Calculated properties

crystal  symmetry  case  method  remark  result
CoNiZnGa  I-4m2, no. 119  -  DFT-HSE06  -  lowest q = 0 optical phonon frequency ν<sub>opt</sub> (minus sign if imaginary) 207.1 cm⁻¹
CuAu-ordered copper indium disulfide  P-4m2, no. 115  +1.5% biaxial strain parallel to (110)  DFT (LDA)  -  lowest q = 0 optical phonon frequency ν<sub>opt</sub> (minus sign if imaginary) 63.66 cm⁻¹
Nb4Mo3Pt  Pmmm  -  MACE-MPA-0 (machine-learned potential)  -  lowest q = 0 optical phonon frequency ν<sub>opt</sub> (minus sign if imaginary) 80.78 cm⁻¹
YZrNi<sub>4</sub>Ga<sub>2</sub>  P-6m2, no. 187  -  DFT-PBEsol  -  lowest q = 0 optical phonon frequency ν<sub>opt</sub> (minus sign if imaginary) 96.85 cm⁻¹; ab-plane electron-phonon resistivity at room temperature 19.11 μΩ·cm; c-axis electron-phonon resistivity at room temperature 45.98 μΩ·cm; total EPC strength λ 0.380; conduction-electron mean free path at room temperature 5.050 nm
Pt<sub>2</sub>AgAu  P2/m, no. 10  +2% biaxial (001) strain at constant perpendicular cell length  EAM (force field)  -  lowest q = 0 optical phonon frequency ν<sub>opt</sub> (minus sign if imaginary) 33.27 cm⁻¹
ordered W<sub>0.5</sub>Mo<sub>0.5</sub>Al  Pm, no. 6  -  MACE-MPA-0 (machine-learned potential)  -  lowest q = 0 optical phonon frequency ν<sub>opt</sub> (minus sign if imaginary) 120.6 cm⁻¹
NaHf<sub>2</sub>N<sub>3</sub>  P-3m1, no. 164  +1% biaxial (0001) strain at constant perpendicular cell length  DFT-r2SCAN  -  lowest q = 0 optical phonon frequency ν<sub>opt</sub> (minus sign if imaginary) 66.08 cm⁻¹
Y<sub>3</sub>InN  Pm-3m, no. 221  -  AM05  -  lowest q = 0 optical phonon frequency ν<sub>opt</sub> (minus sign if imaginary) 113.5 cm⁻¹
BaCu2P4  I4/mmm  -  DFT-PBEsol  -  lowest q = 0 optical phonon frequency ν<sub>opt</sub> (minus sign if imaginary) 71.72 cm⁻¹; ab-plane electron-phonon resistivity at room temperature 60.02 μΩ·cm; c-axis electron-phonon resistivity at room temperature 96.00 μΩ·cm; total EPC strength λ 0.536; conduction-electron mean free path at room temperature 7.425 nm
HfAl<sub>2</sub>  Cmmm, no. 65  -  DFT-PBEsol  -  lowest q = 0 optical phonon frequency ν<sub>opt</sub> (minus sign if imaginary) 132.2 cm⁻¹
wurtzite-derived Zn<sub>2</sub>PN<sub>3</sub>  -  +2% biaxial (010) strain at constant perpendicular cell length  DFT-PBEsol  -  lowest q = 0 optical phonon frequency ν<sub>opt</sub> (minus sign if imaginary) 123.8 cm⁻¹; average ε<sub>∞</sub> 5.561; zero-frequency electronic refractive index (directional average) 2.358
ZrSn<sub>3</sub>Te<sub>8</sub>  R-3m, no. 166  -  HSE06+D3(BJ)  -  lowest q = 0 optical phonon frequency ν<sub>opt</sub> (minus sign if imaginary) 17.17 cm⁻¹
HfV2S6  P-31m  -  r2SCAN+D3(BJ)  -  lowest q = 0 optical phonon frequency ν<sub>opt</sub> (minus sign if imaginary) -116.5 cm⁻¹
MoMnIr<sub>6</sub>  P-6m2, no. 187  -  MACE-MPA-0 (machine-learned potential)  not the ground state  lowest q = 0 optical phonon frequency ν<sub>opt</sub> (minus sign if imaginary) 85.05 cm⁻¹
In4BP5  I-4m2  -  PET-MAD-S 1.6 (machine-learned potential)  -  lowest q = 0 optical phonon frequency ν<sub>opt</sub> (minus sign if imaginary) 54.10 cm⁻¹
Y2Sc2O  P4/mmm  -  MACE-MPA-0 (machine-learned potential)  -  lowest q = 0 optical phonon frequency ν<sub>opt</sub> (minus sign if imaginary) 97.98 cm⁻¹